Calculated properties

r2SCAN meta-GGA run on Ac3V2N6 in I4/mmm, No. 139 finished: spectral width of the hyperbolic regime = 0.54 eV, avg. Im ε_inter for λ from 800 to 2500 nm = 2.6
r2SCAN meta-GGA run on Ni5GaP2 in Immm, No. 71 finished: spectral width of the hyperbolic regime = 0.00 eV, avg. Im ε_inter for λ from 800 to 2500 nm = 42